Computed values

Crystal, Space group, Method, Result
Cs2Te2O5, Pbca, r²SCAN, DOS effective mass m_d* of the conduction band 1.8 m_0; N_c at room temperature 6.2e+19 cm⁻³; gap to the next-higher conduction band 0.00 eV; effective mass of a hole (m*_h) 1.1 m_0; hole DOS effective mass 1.2 m_0; 300 K effective density of valence-band states N_V 3.3e+19 cm⁻³
CsGdCdO3, No. 63, r²SCAN, DOS effective mass m_d* of the conduction band 0.49 m_0; N_c at room temperature 8.6e+18 cm⁻³; energy separation to the next conduction band of the same spin 1.06 eV; effective mass of a hole (m*_h) 4.4 m_0; hole DOS effective mass 9.7 m_0; 300 K effective density of valence-band states N_V 7.6e+20 cm⁻³
TaMo2O6, No. 102, r2SCAN+U, DOS effective mass m_d* of the conduction band 5.5 m_0; N_c at room temperature 3.2e+20 cm⁻³; energy separation to the next conduction band of the same spin 1.12 eV; effective mass of a hole (m*_h) 2.7 m_0; hole DOS effective mass 5.7 m_0; 300 K effective density of valence-band states N_V 3.5e+20 cm⁻³
NaBa3NpO6, No. 167, r²SCAN, DOS effective mass m_d* of the conduction band 8.9 m_0; N_c at room temperature 6.7e+20 cm⁻³; energy separation to the next conduction band of the same spin 0.00 eV; energy offset to the CBM of the other spin channel 0.48 eV; effective mass of a hole (m*_h) 15 m_0; hole DOS effective mass 9.3 m_0
TlInSiS4, No. 62, r2SCAN+rVV10, DOS effective mass m_d* of the conduction band 1.2 m_0; N_c at room temperature 3.3e+19 cm⁻³; gap to the next-higher conduction band 0.00 eV; effective mass of a hole (m*_h) 2.9 m_0; hole DOS effective mass 5.6 m_0; 300 K effective density of valence-band states N_V 3.3e+20 cm⁻³
SrNF, No. 12, r²SCAN, DOS effective mass m_d* of the conduction band 2.5 m_0; N_c at room temperature 9.9e+19 cm⁻³; energy separation to the next conduction band of the same spin 0.10 eV; effective mass of a hole (m*_h) 1.8 m_0; hole DOS effective mass 3.1 m_0; 300 K effective density of valence-band states N_V 1.4e+20 cm⁻³
Tl3PaGe2Te6, No. 12, r2SCAN+rVV10, DOS effective mass m_d* of the conduction band 11 m_0; N_c at room temperature 8.6e+20 cm⁻³; gap to the next-higher conduction band 0.01 eV; effective mass of a hole (m*_h) 0.67 m_0; hole DOS effective mass 0.68 m_0; 300 K effective density of valence-band states N_V 1.4e+19 cm⁻³
Rb2Zn3RuF12, No. 166, r²SCAN, DOS effective mass m_d* of the conduction band 19 m_0; N_c at room temperature 2.1e+21 cm⁻³; energy separation to the next conduction band of the same spin 0.00 eV; energy offset to the CBM of the other spin channel 1.85 eV; hole DOS effective mass 18 m_0; 300 K effective density of valence-band states N_V 1.9e+21 cm⁻³